Q: What does r2SCAN give for Sr₂Zr₂Sb₂OF₂ (I4/mmm)?
A: The unsigned quadrupole coupling constant (QCC) of Zr is 55.3 MHz, the maximum zirconium nuclear quadrupole resonance (NQR) frequency is 16.2 MHz, the main component V_zz of the EFG tensor at Sb is -5.48 ×10²¹ V/m², the electric field gradient asymmetry η at the antimony nucleus is 0.24, the unsigned quadrupole coupling constant (QCC) of Sb is 72.0 MHz and the maximum antimony nuclear quadrupole resonance (NQR) frequency is 21.3 MHz.

Q: What does r2SCAN give for BaPtV₂O₈ (C2/m)?
A: The unsigned quadrupole coupling constant (QCC) of V is 0.895 MHz and the maximum vanadium nuclear quadrupole resonance (NQR) frequency is 0.180 MHz.